C5H10N2O in Cc / r²SCAN+rVV10 / elastic constant (C44): 7.7 GPa / elastic constant (C55): 5.9 GPa / elastic constant (C66): 3.6 GPa / elastic constant (C15): 5.1 GPa / elastic constant (C25): -1.0 GPa / elastic constant (C35): 1.2 GPa
Sr3Pd4Si2 in C2/m / r²SCAN / elastic constant (C11): 81.3 GPa / elastic constant (C12): 42.0 GPa / elastic constant (C13): 43.9 GPa / elastic constant (C22): 90.7 GPa / elastic constant (C23): 51.4 GPa / elastic constant (C33): 89.8 GPa
MoIr2Zn2 in Cmmm / r²SCAN (remark: elastically unstable) / elastic constant (C44): -55.3 GPa / elastic constant (C55): 92.5 GPa / elastic constant (C66): 106 GPa
LiPtIn2 in Fm-3m / r²SCAN / elastic constant (C11): 118 GPa / elastic constant (C12): 91.6 GPa / elastic constant (C44): 61.0 GPa
ordered Y2SbTe0.5Se0.5 in P2/m / r²SCAN+rVV10 / elastic constant (C44): 59.6 GPa / elastic constant (C55): 60.0 GPa / elastic constant (C66): 43.3 GPa / elastic constant (C15): -24.5 GPa / elastic constant (C25): 22.7 GPa / elastic constant (C35): -0.1 GPa
LaPdHg in P-62m / r²SCAN / elastic constant (C11): 114 GPa / elastic constant (C12): 68.7 GPa / elastic constant (C13): 68.6 GPa / elastic constant (C33): 102 GPa / elastic constant (C44): 31.0 GPa
Zn2SiO5 in Imm2 / r²SCAN / elastic constant (C44): 18.3 GPa / elastic constant (C55): 37.4 GPa / elastic constant (C66): 31.3 GPa
Mn2Pd3Pt3 in Pmmm / r²SCAN / elastic constant (C11): 252 GPa / elastic constant (C12): 169 GPa / elastic constant (C13): 153 GPa / elastic constant (C22): 255 GPa / elastic constant (C23): 161 GPa / elastic constant (C33): 244 GPa
Ba3Al3Si2 in Cmcm / r²SCAN / elastic constant (C44): 31.1 GPa / elastic constant (C55): 39.8 GPa / elastic constant (C66): 26.4 GPa
Pd2AgAu8 in C2/m / r²SCAN / elastic constant (C11): 205 GPa / elastic constant (C12): 140 GPa / elastic constant (C13): 120 GPa / elastic constant (C22): 181 GPa / elastic constant (C23): 139 GPa / elastic constant (C33): 203 GPa
Ca3NiIn3Sn2 in P-62m / r²SCAN / elastic constant (C11): 98.3 GPa / elastic constant (C12): 30.8 GPa / elastic constant (C13): 34.9 GPa / elastic constant (C33): 85.2 GPa / elastic constant (C44): 45.3 GPa
BaGeO3 in P212121 / r²SCAN / elastic constant (C44): 17.9 GPa / elastic constant (C55): 23.7 GPa / elastic constant (C66): 41.8 GPa
C10H14CdN4O4 in P-1 / r²SCAN+rVV10 / elastic constant (C44): 1.8 GPa / elastic constant (C55): 10.6 GPa / elastic constant (C66): 10.3 GPa / elastic constant (C14): -1.5 GPa / elastic constant (C15): -2.7 GPa / elastic constant (C16): 2.3 GPa
La6CoGe2S14 in P3 / r²SCAN / elastic constant (C15): 1.4 GPa
CaRhGa4 in Pmma / r²SCAN / elastic constant (C11): 141 GPa / elastic constant (C12): 64.6 GPa / elastic constant (C13): 50.2 GPa / elastic constant (C22): 133 GPa / elastic constant (C23): 58.1 GPa / elastic constant (C33): 133 GPa
pyrochlore Y2Ru2O7 / r²SCAN / elastic constant (C11): 340 GPa / elastic constant (C12): 142 GPa / elastic constant (C44): 94.9 GPa
LaMgZn2Ge2 in P-3m1 / r²SCAN / elastic constant (C11): 107 GPa / elastic constant (C12): 64.3 GPa / elastic constant (C13): 52.4 GPa / elastic constant (C33): 107 GPa / elastic constant (C44): 52.7 GPa / elastic constant (C14): 18.9 GPa
HfTi3C2Se2 in P3m1 / r²SCAN / elastic constant (C11): 320 GPa / elastic constant (C12): 84.2 GPa / elastic constant (C13): 93.2 GPa / elastic constant (C33): 336 GPa / elastic constant (C44): 138 GPa / elastic constant (C14): -4.3 GPa
Lu11Y5O24 in P1 / r²SCAN / elastic constant (C45): 9.4 GPa / elastic constant (C46): 0.0 GPa / elastic constant (C56): -0.2 GPa
BiCrO4 in P2/c / r²SCAN+U+rVV10 / elastic constant (C11): 98.0 GPa / elastic constant (C12): 59.6 GPa / elastic constant (C13): 54.9 GPa / elastic constant (C22): 85.3 GPa / elastic constant (C23): 50.5 GPa / elastic constant (C33): 158 GPa
Ca2Pt3Al9 in Cmcm / r²SCAN / elastic constant (C44): 90.0 GPa / elastic constant (C55): 85.7 GPa / elastic constant (C66): 80.1 GPa
Mn5Co6Ge in Immm / r²SCAN / elastic constant (C44): 158 GPa / elastic constant (C55): 81.3 GPa / elastic constant (C66): 158 GPa
KCrP2S7 in C2 / r²SCAN / elastic constant (C44): 4.8 GPa / elastic constant (C55): 6.1 GPa / elastic constant (C66): 20.9 GPa / elastic constant (C15): 3.2 GPa / elastic constant (C25): -2.1 GPa / elastic constant (C35): 0.0 GPa
UCr4C4 in I4/m / r²SCAN / elastic constant (C11): 361 GPa / elastic constant (C12): 92.3 GPa / elastic constant (C13): 120 GPa / elastic constant (C33): 303 GPa / elastic constant (C44): 131 GPa / elastic constant (C66): 107 GPa